Within r²SCAN, Y3MnC3 (Cmcm) is found to have a ΔE_hull of 22 meV per atom, a cohesive energy Ec of 5.90 eV atom⁻¹, a D(EF) of 0.36 per eV per atom, a γ_band of 6.02 mJ/(mol K²) and a ρ_calc of 5.32 g cm⁻³.